Simulation summary

According to r2SCAN+rVV10, amorphous 33.3In2O3–36HfO2–22.7SiO2–8GeO2 (mol%) (remark: a learned potential made the glass; this method failed its lab check; its conductivities tend to be low) has a thermal conductivity (Allen-Feldman, 600 K) of 0.793 W/(m·K). At the r2SCAN+rVV10 level, amorphous 80.2ZrO2–15La2O3–4.8Ta2O5 (mol%) (remark: a learned potential made the glass; this method failed its lab check; its conductivities tend to be low) shows a thermal conductivity (Allen-Feldman, 100 K) of 0.444 W/(m·K), a thermal conductivity (Allen-Feldman, 150 K) of 0.622 W/(m·K), a thermal conductivity (Allen-Feldman, 200 K) of 0.748 W/(m·K), a thermal conductivity (Allen-Feldman, 250 K) of 0.835 W/(m·K), a thermal conductivity (Allen-Feldman, 400 K) of 0.967 W/(m·K) and a thermal conductivity (Allen-Feldman, 500 K) of 1.01 W/(m·K). According to r2SCAN+rVV10, amorphous Ge16As11Se73 (remark: a learned potential made the glass; this method failed its lab check; its conductivities tend to be low) has a thermal conductivity (Allen-Feldman, 600 K) of 0.140 W/(m·K). According to r2SCAN+rVV10, a-Hf0.76Si0.17Al0.07O0.786N0.786 (remark: a learned potential made the glass; this method failed its lab check; its conductivities tend to be low) has a thermal conductivity (Allen-Feldman, 600 K) of 0.907 W/(m·K). At the r2SCAN+rVV10 level, amorphous Al72Ti15Te13 oxide (remark: a learned potential made the glass; this method failed its lab check; its conductivities tend to be low) shows a thermal conductivity (Allen-Feldman, 100 K) of 0.453 W/(m·K), a thermal conductivity (Allen-Feldman, 150 K) of 0.702 W/(m·K), a thermal conductivity (Allen-Feldman, 200 K) of 0.894 W/(m·K), a thermal conductivity (Allen-Feldman, 250 K) of 1.04 W/(m·K), a thermal conductivity (Allen-Feldman, 400 K) of 1.28 W/(m·K) and a thermal conductivity (Allen-Feldman, 500 K) of 1.35 W/(m·K). According to r2SCAN+rVV10, amorphous As40Ge11Te49 (remark: a learned potential made the glass; this method failed its lab check; its conductivities tend to be low) has a thermal conductivity (Allen-Feldman, 100 K) of 0.123 W/(m·K), a thermal conductivity (Allen-Feldman, 150 K) of 0.128 W/(m·K), a thermal conductivity (Allen-Feldman, 200 K) of 0.130 W/(m·K), a thermal conductivity (Allen-Feldman, 250 K) of 0.131 W/(m·K), a thermal conductivity (Allen-Feldman, 400 K) of 0.132 W/(m·K) and a thermal conductivity (Allen-Feldman, 500 K) of 0.133 W/(m·K). At the r2SCAN+rVV10 level, amorphous 66.7SiO2–27.5GeO2–5.8Nb2O5 (mol%) (remark: a learned potential made the glass; this method failed its lab check; its conductivities tend to be low) shows a thermal conductivity (Allen-Feldman, 600 K) of 0.832 W/(m·K). At the r2SCAN+rVV10 level, amorphous 61.1ZnO–20.8In2O3–18.1Ga2O3 (mol%) (remark: a learned potential made the glass; this method failed its lab check; its conductivities tend to be low) shows a thermal conductivity (Allen-Feldman, 100 K) of 0.459 W/(m·K), a thermal conductivity (Allen-Feldman, 150 K) of 0.594 W/(m·K), a thermal conductivity (Allen-Feldman, 200 K) of 0.684 W/(m·K), a thermal conductivity (Allen-Feldman, 250 K) of 0.745 W/(m·K), a thermal conductivity (Allen-Feldman, 400 K) of 0.837 W/(m·K) and a thermal conductivity (Allen-Feldman, 500 K) of 0.864 W/(m·K). According to r2SCAN+rVV10, amorphous Si95N5 at 2.368 g/cm³ (remark: a learned potential made the glass; this method failed its lab check; its conductivities tend to be low) has a thermal conductivity (Allen-Feldman, 100 K) of 0.461 W/(m·K), a thermal conductivity (Allen-Feldman, 150 K) of 0.612 W/(m·K), a thermal conductivity (Allen-Feldman, 200 K) of 0.697 W/(m·K), a thermal conductivity (Allen-Feldman, 250 K) of 0.747 W/(m·K), a thermal conductivity (Allen-Feldman, 400 K) of 0.814 W/(m·K) and a thermal conductivity (Allen-Feldman, 500 K) of 0.831 W/(m·K). At the r2SCAN+rVV10 level, a-Zr0.37La0.36Hf0.27O1.56N0.173 (remark: a learned potential made the glass; this method failed its lab check; its conductivities tend to be low) shows a thermal conductivity (Allen-Feldman, 600 K) of 0.889 W/(m·K). According to r2SCAN+rVV10, amorphous Al50Si50 oxide (remark: a learned potential made the glass; this method failed its lab check; its conductivities tend to be low) has a thermal conductivity (Allen-Feldman, 100 K) of 0.463 W/(m·K), a thermal conductivity (Allen-Feldman, 150 K) of 0.673 W/(m·K), a thermal conductivity (Allen-Feldman, 200 K) of 0.824 W/(m·K), a thermal conductivity (Allen-Feldman, 250 K) of 0.934 W/(m·K), a thermal conductivity (Allen-Feldman, 400 K) of 1.12 W/(m·K) and a thermal conductivity (Allen-Feldman, 500 K) of 1.19 W/(m·K). At the r2SCAN+rVV10 level, amorphous Al45Y24Si19Hf12 oxynitride with 19% N (remark: a learned potential made the glass; this method failed its lab check; its conductivities tend to be low) shows a thermal conductivity (Allen-Feldman, 600 K) of 1.08 W/(m·K). At the r2SCAN+rVV10 level, a-Si21Se52Te27 (remark: a learned potential made the glass; this method failed its lab check; its conductivities tend to be low) shows a thermal conductivity (Allen-Feldman, 600 K) of 0.134 W/(m·K). At the r2SCAN+rVV10 level, amorphous Si36Al32Ti25P7 oxide (remark: a learned potential made the glass; this method failed its lab check; its conductivities tend to be low) shows a thermal conductivity (Allen-Feldman, 100 K) of 0.479 W/(m·K), a thermal conductivity (Allen-Feldman, 150 K) of 0.669 W/(m·K), a thermal conductivity (Allen-Feldman, 200 K) of 0.803 W/(m·K), a thermal conductivity (Allen-Feldman, 250 K) of 0.900 W/(m·K), a thermal conductivity (Allen-Feldman, 400 K) of 1.07 W/(m·K) and a thermal conductivity (Allen-Feldman, 500 K) of 1.13 W/(m·K). At the r2SCAN+rVV10 level, amorphous 45.4HfO2–33.5TiO2–8.1Al2O3–13ZrO2 (mol%) (remark: a learned potential made the glass; this method failed its lab check; its conductivities tend to be low) shows a thermal conductivity (Allen-Feldman, 100 K) of 0.410 W/(m·K), a thermal conductivity (Allen-Feldman, 150 K) of 0.599 W/(m·K), a thermal conductivity (Allen-Feldman, 200 K) of 0.744 W/(m·K), a thermal conductivity (Allen-Feldman, 250 K) of 0.852 W/(m·K), a thermal conductivity (Allen-Feldman, 400 K) of 1.03 W/(m·K) and a thermal conductivity (Allen-Feldman, 500 K) of 1.09 W/(m·K). According to r2SCAN+rVV10, amorphous 42.3Al2O3–46.2TiO2–11.5Y2O3 (mol%) (remark: a learned potential made the glass; this method failed its lab check; its conductivities tend to be low) has a thermal conductivity (Allen-Feldman, 100 K) of 0.507 W/(m·K), a thermal conductivity (Allen-Feldman, 150 K) of 0.764 W/(m·K), a thermal conductivity (Allen-Feldman, 200 K) of 0.956 W/(m·K), a thermal conductivity (Allen-Feldman, 250 K) of 1.10 W/(m·K), a thermal conductivity (Allen-Feldman, 400 K) of 1.33 W/(m·K) and a thermal conductivity (Allen-Feldman, 500 K) of 1.41 W/(m·K). According to r2SCAN+rVV10, amorphous 25In2O3–46.2ZnO–28.7ZrO2 (mol%) (remark: a learned potential made the glass; this method failed its lab check; its conductivities tend to be low) has a thermal conductivity (Allen-Feldman, 600 K) of 0.934 W/(m·K). At the r2SCAN+rVV10 level, a-Sb18Ge14Te51Se17 (remark: a learned potential made the glass; this method failed its lab check; its conductivities tend to be low) shows a thermal conductivity (Allen-Feldman, 600 K) of 0.136 W/(m·K). At the r2SCAN+rVV10 level, amorphous Sb32Si13Te55 (remark: a learned potential made the glass; this method failed its lab check; its conductivities tend to be low) shows a thermal conductivity (Allen-Feldman, 600 K) of 0.133 W/(m·K). At the r2SCAN+rVV10 level, amorphous Al39Ta31Ti30 oxide (remark: a learned potential made the glass; this method failed its lab check; its conductivities tend to be low) shows a thermal conductivity (Allen-Feldman, 600 K) of 1.15 W/(m·K). According to r2SCAN+rVV10, amorphous 61.1Ta2O5–13Bi2O3–11.1La2O3–14.8ZrO2 (mol%) (remark: a learned potential made the glass; this method failed its lab check; its conductivities tend to be low) has a thermal conductivity (Allen-Feldman, 100 K) of 0.353 W/(m·K), a thermal conductivity (Allen-Feldman, 150 K) of 0.474 W/(m·K), a thermal conductivity (Allen-Feldman, 200 K) of 0.561 W/(m·K), a thermal conductivity (Allen-Feldman, 250 K) of 0.625 W/(m·K), a thermal conductivity (Allen-Feldman, 400 K) of 0.732 W/(m·K) and a thermal conductivity (Allen-Feldman, 500 K) of 0.766 W/(m·K). At the r2SCAN+rVV10 level, amorphous 74Al2O3–26B2O3 (mol%) (remark: a learned potential made the glass; this method failed its lab check; its conductivities tend to be low) shows a thermal conductivity (Allen-Feldman, 600 K) of 1.54 W/(m·K). According to r2SCAN+rVV10, amorphous 53.8GeO2–38.7PbO–7.5Al2O3 (mol%) (remark: a learned potential made the glass; this method failed its lab check; its conductivities tend to be low) has a thermal conductivity (Allen-Feldman, 600 K) of 0.503 W/(m·K). At the r2SCAN+rVV10 level, amorphous 64.9HfO2–19.6La2O3–15.5Al2O3 (mol%) (remark: a learned potential made the glass; this method failed its lab check; its conductivities tend to be low) shows a thermal conductivity (Allen-Feldman, 600 K) of 0.882 W/(m·K).